Simulation summary

With r2SCAN+rVV10, we obtain for 2L-GeP2S6 (remark: this method failed a lab check: work of separation) a work of separation of 0.264 J/m².

With r2SCAN+rVV10, we obtain for GeSb2Te4(0001) covered by BaCu2Se2(101) a work of separation of 0.399 J/m² and a shortest distance across of 2.66 Å.

With r2SCAN+rVV10, we obtain for Pbcn V2C(010) on Pm-3m Ca3SnO(110) (remark: this method failed a lab check: work of separation) a work of separation of 1.71 J/m².

With r2SCAN+rVV10, we obtain for MgCO3(10-14) covered by Sr4As2O(001) a work of separation of 0.622 J/m², a shortest distance across of 2.50 Å and an interface dipole of -0.372 eV.

Calculations on Rh2P(100) covered by Ni3S2(10-11) with r2SCAN+rVV10 yield a work of separation of 3.01 J/m², a shortest distance across of 2.32 Å and a contact potential of 0.19 eV.

Calculations on MgF2(100) covered by BiOF(001) with r2SCAN+rVV10 yield a work of separation of 0.54 J/m², a shortest distance across of 1.99 Å and an interface dipole of -1.67 eV.

With r2SCAN+rVV10, we obtain for BaZnF4(010) covered by Ag(100), coincidence cell 2 (remark: this method failed a lab check: work of separation) a work of separation of 0.454 J/m².

Calculations on Nb4AlC3(0001) covered by Pt(111) with r2SCAN+rVV10 yield a work of separation of 5.72 J/m², a shortest distance across of 2.52 Å and a contact potential of 1.25 eV.

With r2SCAN+rVV10, we obtain for Mg4Nb2O9(0001) covered by Mo(111) (remark: this method failed a lab check: work of separation) a work of separation of 1.43 J/m².

Calculations on SrGa4O7(110) covered by ZrS(001) with r2SCAN+rVV10 (remark: this method failed a lab check: work of separation) yield a work of separation of 1.33 J/m².

Calculations on F-43m ZnTe(110) on F-43m InAs(110), fit 2 with r2SCAN+rVV10 yield a work of separation of 0.45 J/m², a shortest distance across of 2.44 Å and an interface dipole of 0.05 eV.

Calculations on AgInS2(110) covered by SrS(100) with r2SCAN+rVV10 yield a work of separation of 0.646 J/m², a shortest distance across of 2.55 Å and an interface dipole of -1.67 eV.

With r2SCAN+rVV10, we obtain for RbLuS2(10-14) covered by Au(110), coincidence cell 2 (remark: this method failed a lab check: work of separation) a work of separation of 1.06 J/m².

With r2SCAN+rVV10, we obtain for CuAlS2(110) covered by HgCdTe2(112) [zincblende (110)] a work of separation of 0.25 J/m², a shortest distance across of 2.49 Å and an interface dipole of -0.57 eV.

Calculations on Si3Ge(110) [diamond structure (100)] covered by Sr4As2O(001) with r2SCAN+rVV10 yield a work of separation of 1.18 J/m², a shortest distance across of 2.38 Å and an interface dipole of -1.45 eV.

With r2SCAN+rVV10, we obtain for Si3Ge(112) [diamond structure (110)] covered by LiBr(110), coincidence cell 2 a work of separation of 0.719 J/m², a shortest distance across of 2.56 Å and an interface dipole of -1.29 eV.

Calculations on Ti2AlN(0001) covered by Ca(111) with r2SCAN+rVV10 yield a work of separation of 2.29 J/m², a shortest distance across of 3.01 Å and a contact potential of -1.75 eV.

With r2SCAN+rVV10, we obtain for Fm-3m ScSb(100) on Pnma Sr2Ge(001) (remark: this method failed a lab check: work of separation) a work of separation of 0.880 J/m².

With r2SCAN+rVV10, we obtain for HfS2(0001) covered by TiSi2(021) (Cmcm) (remark: this method failed a lab check: work of separation) a work of separation of 0.33 J/m².

Calculations on P4/nmm SrHBr(001) on Fd-3m Si(100) with r2SCAN+rVV10 yield a work of separation of 0.453 J/m², a shortest distance across of 2.60 Å and an interface dipole of -0.707 eV.

With r2SCAN+rVV10, we obtain for BaSnO3(110) covered by GaF3(10-14) a work of separation of 2.14 J/m², a shortest distance across of 1.79 Å and an interface dipole of 2.95 eV.

With r2SCAN+rVV10, we obtain for BP(111)B covered by Sb(0001) (remark: this method failed a lab check: work of separation) a work of separation of 0.733 J/m².

Calculations on I41/amd YSi2(001) on Pnma GaO2H(100) with r2SCAN+rVV10 (remark: this method failed a lab check: work of separation) yield a work of separation of 0.29 J/m².

Calculations on W(110) on N-ended TaN(0001) (tungsten carbide structure) with r2SCAN+rVV10 yield a work of separation of 5.77 J/m², a work of adhesion (at most twice the metal's surface energy) of 5.77 J/m², a contact angle of 62 degrees and a spacing of 1.52 Å.

With r2SCAN+rVV10, we obtain for Hf-terminated SrHfO3(010) covered by La(111) (remark: this method failed a lab check: a work of adhesion's change between two substrates) a work of separation of 1.79 J/m², a work of adhesion (at most twice the metal's surface energy) of 1.70 J/m² and a contact angle of 0 degrees.

Calculations on C-terminated WC(0001) covered by Pd(001) with r2SCAN+rVV10 yield a work of separation of 4.98 J/m², a work of adhesion (at most twice the metal's surface energy) of 4.20 J/m², a contact angle of 0 degrees and a spacing of 1.38 Å.

Calculations on TiSi2(001) (Fddd) covered by PdSi(101), coincidence cell 2 with r2SCAN+rVV10 yield a work of separation of 3.09 J/m², a shortest distance across of 2.33 Å and a contact potential of 1.23 eV.

Calculations on InP(100) covered by LaCuO2(01-12) with r2SCAN+rVV10 yield a work of separation of 0.898 J/m², a shortest distance across of 2.20 Å and an interface dipole of -1.22 eV.

Calculations on LaAlO3(10−10) covered by Au(111) with r2SCAN+rVV10 (remark: this method failed a lab check: a work of adhesion's change between two substrates) yield a work of separation of 0.790 J/m², a work of adhesion (at most twice the metal's surface energy) of 0.785 J/m² and a contact angle of 111 degrees.

Calculations on KTbS2(0001) covered by WS2(0001) with r2SCAN+rVV10 yield a work of separation of 0.26 J/m², a shortest distance across of 3.13 Å and an interface dipole of 2.18 eV.

With r2SCAN+rVV10, we obtain for ZrMo2(111) covered by NbAu2(10-10) a work of separation of 5.52 J/m², a shortest distance across of 2.34 Å and a contact potential of -0.57 eV.

With r2SCAN+rVV10, we obtain for RuO2(100) covered by Cu15Si4(110) a work of separation of 2.05 J/m², a shortest distance across of 1.66 Å and a contact potential of -1.32 eV.